Computed values

Formula  Space group  Case  Functional  Remark  Result
Rh(SH)S  R3m, #160  -  r²SCAN+rVV10  -  distance to the next valence band 0.33 eV
LaPt4Au  F-43m, #216  -  r2SCAN meta-GGA  -  unscreened plasma energy of free electrons 4.93 eV; lowest plasmon 10.84 eV; sunlight absorbed by an opaque piece 42 %; daylight through a 10 nm film 22 %; mean interband ε2 from 800 to 2500 nm 30
Rb2KScF6  I4/m  electrons  HSE06 + spin-orbit coupling  -  highest power factor over relaxation time (300 K) 13 ×10¹⁰ W/(m K² s); highest power factor over relaxation time (600 K) 27 ×10¹⁰ W/(m K² s); highest power factor over relaxation time (900 K) 39 ×10¹⁰ W/(m K² s)
Ta2Nb5Pd  I4/mmm, #139  -  r2SCAN meta-GGA  -  elastic constant (C11) 288 GPa; elastic constant (C12) 141 GPa; elastic constant (C13) 144 GPa; elastic constant (C33) 293 GPa; elastic constant (C44) 48.7 GPa; elastic constant (C66) 46.2 GPa
In2SnI2Br2  C2/m, #12  -  r²SCAN+rVV10  -  volume 36.4 Å³/atom
Co2Ni5Cu  Immm, #71  -  r²SCAN + spin-orbit coupling  -  magnetic hardness parameter 0.74; bound on the energy product 182 kJ/m³; spin magnetisation 0.96 T
TaSi  Pnma, #62  uniaxial [001] strain of -0.5%  DFT (PBEsol)  -  lowest optical phonon at the zone centre (negative if imaginary) 101.3 cm⁻¹
rubidium nickel tribromide  P63/mmc, #194  -  HSE06 hybrid DFT  not the ground state  theoretical widest gap near the Fermi level 3.284 eV; theoretical gap between filled and empty levels 3.284 eV; largest spin moment on one atom 1.637 μB